- silver tetrathiophosphate [P-43n, No. 218]: r2SCAN highest-frequency S NQR line 14.9 MHz
- Sr2BiScO6 [Fm-3m, No. 225]: r2SCAN highest-frequency O NQR line 1.38 MHz
- Ra2GdSbO6 [Fm-3m, No. 225]: r2SCAN highest-frequency O NQR line 1.33 MHz
- SrFe4Sb12 [Im-3, No. 204]: r2SCAN highest-frequency Sb NQR line 67.3 MHz
- BaCu3Ti4O12 [Im-3, No. 204]: r2SCAN+U highest-frequency O NQR line 0.711 MHz
- Rb2NaLuCl6 [Fm-3m, No. 225]: r2SCAN+rVV10 highest-frequency Cl NQR line 3.41 MHz
- Rb2CaNpO6 [Fm-3m, No. 225]: r2SCAN highest-frequency O NQR line 0.742 MHz
- Cs2PbYbCl6 [Fm-3m]: r2SCAN+rVV10 highest-frequency Cl NQR line 5.00 MHz